DFT results

Calculations on CuNaO₂ (C2/m) with r2SCAN yield a mh* along b of 1.8 mₑ, an effective mass of holes at 5° to the a-axis of 2.8 mₑ and a hole effective mass at 5° from the normal to the ab plane of 19 mₑ.

Calculations on Ga₂MgTe₂Se₂ (C2) with r2SCAN and r2SCAN+rVV10 (remark: signs depend on the cell's orientation) yield a Pockels coefficient r12 of 4.30 pm/V, a Pockels coefficient r43 of -4.17 pm/V, a Pockels coefficient r61 of 3.89 pm/V, a Pockels coefficient r32 of -3.33 pm/V, a Pockels coefficient r52 of 0.77 pm/V and a Pockels coefficient r41 of 0.75 pm/V.

With r2SCAN, we obtain for CuSeS (P2/m) a C_abs/V of a small sphere in water (400–700 nm) of 18 μm²/μm³ and a C_abs/V of a small sphere in water (700–1350 nm) of 20 μm²/μm³.

In experiments on MnPO4 (purpurite, Pnma), the refractive index is 1.85 (single crystal, at 589 nm, least principal value) and the size of the birefringence is 0.07 (at 589 nm). With r2SCAN+U shifted to the HSE06 gap, we obtain for MnPO₄ (C2/c) a refractive index extrapolated to infinite wavelength of 1.76, an ε∞ of 3.09, a refractive index n (λ = 589 nm) of 1.81, a birefringence Δn at long wavelengths of 0.174, a birefringence Δn at 589 nm of 0.203 and a V-number of 16.

With N12, we obtain for CrHfF6 (I4/mmm) a largest single-site spin moment (m_max) of 3.679 μ_B, a MCA energy (positive for easy-axis anisotropy) of 0.141 meV/atom, a magnetocrystalline anisotropy constant K (K > 0 for an easy axis) of 1.329 MJ/m³ and an orbital moment of the most magnetic element of -0.061 μ_B.

Calculations on LiCd2AlSe4 (I-4) (at 2 GPa) with PBEsol yield a frequency of the lowest Γ-point optical mode (negative values denote imaginary frequencies) of 43.88 cm⁻¹, an average ε∞ of 6.204, a zero-frequency electronic refractive index (directional average) of 2.491 and a birefringence Δn (ne − no) of -0.038.

With r2SCAN+U, we obtain for Cu₃BiFr₂F₁₁ (Pm) (remark: the magnetic order is undecided) a net magnetization of 0.00 μB/atom.

Calculations on AuPtPd (C2/m) with r2SCAN yield a mean interband ε″ (800–2500 nm) of 71.

With rVV10, we obtain for GeSnS₂Se₂ (Pm) (lattice parameters set to HfSnS₂Se₂ values) a frequency of the lowest Γ-point optical mode (negative values denote imaginary frequencies) of 57.77 cm⁻¹.

With r2SCAN, we obtain for Co₂Nb₂GeSi (Pmc2₁) (4 GPa) a volume of 13.3 Å³ per atom.

With r2SCAN, we obtain for SnLa₆Sb (P4/mmm) an imaginary part of the dielectric constant due to interband transitions at 3 eV of 13 and an imaginary part of the dielectric constant due to interband transitions at 5 eV of 7.6.

Calculations on C₆H₁₈Cl₂N₂O₄ (P1) with r2SCAN+rVV10 yield a mh* (7° from b) of 1.7 mₑ, an effective mass of holes at 15° to the a-axis of 13 mₑ and a hole effective mass at 8° from the normal to the ab plane of 39 mₑ.